Computed values

At the Boltzmann equation in r2SCAN, with Li's mass set to 1 level, LiCaN (Pnma) (temperature: 300, mass of: Li, mass: 1.0) shows an orientation-averaged phonon thermal conductivity at 300 K from the Boltzmann transport equation using r²SCAN and a modified mass for one element of 12.30 W/mK, a r2SCAN Boltzmann-transport lattice thermal conductivity κ_l along the best-conducting direction at 300 K after mass substitution on one element of 16.35 W/mK, a r2SCAN BTE phonon thermal conductivity κ_ph in the direction of poorest heat conduction at 300 K, with one element assigned a different mass of 9.61 W/mK, a κ_L,max/κ_L,min at 300 K (r²SCAN, BTE, mass of one element modified) of 1.70, a mean phonon thermal conductivity of the isotopically pure crystal at 300 K from the Boltzmann transport equation in r2SCAN, with the mass of one element altered of 12.63 W/mK and a mean relative phonon linewidth at 300 K (BTE, r2SCAN, one element's mass changed) of 1.31 %.